Calculated properties

formula & space group & theory & result \\
\hline
Tl$_{2}$Co$_{3}$Se$_{4}$ & Ibam, #72 & r2SCAN & unit-cell volume 870.8 Å³; number of atoms in the cell 36 \\
Na$_{2}$Sn(PO$_{4}$)$_{2}$ & P-3, #147 & r2SCAN & conventional cell volume 173.3 Å³; number of formula units Z 1; volume per atom 13.33 Å³ \\